{"formula": "potassium cobalt fluoride K₃Co₂F₇", "sg": "C2", "xc": "r2SCAN+U and HSE06", "remark": "signs depend on the cell's orientation", "piezoelectric coefficient e14 [C/m²]": 0.00, "piezoelectric coefficient e16 [C/m²]": 0.00, "piezoelectric coefficient e21 [C/m²]": -0.01, "piezoelectric coefficient e22 [C/m²]": 0.03, "piezoelectric coefficient e23 [C/m²]": 0.00, "piezoelectric coefficient e25 [C/m²]": -0.01}
{"formula": "In₂AlNP₂ (100)", "sg": "Imm2", "case": "9.4 Å film", "xc": "LAK", "CBM depth below vacuum [eV]": 4.1}
{"formula": "manganese cobalt antimonide MnCoSb₂", "sg": "P3̄m1", "xc": "r²SCAN", "ΔE_f [eV atom⁻¹]": -0.2}
{"formula": "C₆H₄BrN₃O₄", "sg": "P2₁/c", "xc": "r2SCAN+rVV10", "mean net atomic charge of C from Bader analysis [e]": 0.23, "mean net atomic charge of H from Bader analysis [e]": 0.33, "mean net atomic charge of O from Bader analysis [e]": -0.51, "mean net atomic charge of N from Bader analysis [e]": -0.21, "mean net atomic charge of Br from Bader analysis [e]": -0.01}